Al2NiRhLa in P4/nmm by r2SCAN+rVV10 -> volume of the unit cell 179.9 Å³, number of formula units Z 2
V2MnK2O7 in P-421m by r2SCAN+rVV10 -> volume of the unit cell 397.0 Å³, number of formula units Z 2
ScPtTmO5 in P1 by DFT-r2SCAN -> volume of the unit cell (Z = 4) 379.8 Å³, volume per atom 11.87 Å³
LiScFe2O4 in P4/mmm by PET-OMat-S (machine-learned potential) -> volume of the unit cell (Z = 1) 90.75 Å³
AuPd2V in Cmcm by DFT-r2SCAN (remark: not the ground state) -> volume of the unit cell (Z = 4) 244.4 Å³
Ga6S7 in P3m1 by DFT-PBEsol -> volume of the unit cell (Z = 1) 279.8 Å³
dhcp Pd in P63/mmc by TPSS -> volume of the unit cell 59.65 Å³, number of atoms in the cell 4
RbK3Se4 in C2 by r2SCAN+rVV10 -> volume of the unit cell 544.2 Å³, number of formula units Z 2, volume per atom 34.01 Å³
W2IrPt5 in Amm2 by DFT-PBEsol -> volume of the unit cell (Z = 2) 239.4 Å³, volume per atom 14.96 Å³
Zn3Ni4Mg in P4/mmm by MACE-MPA-0 (machine-learned potential) -> volume of the unit cell 100.2 Å³, number of formula units Z 1
Mg2SiGeO6 in Cm by AM05 -> volume of the unit cell (20 atoms) 213.9 Å³, volume per atom 10.69 Å³
V3HfO8 in Pmmm by PET-OMat-S (machine-learned potential) -> volume of the unit cell 131.5 Å³, number of atoms in the cell 12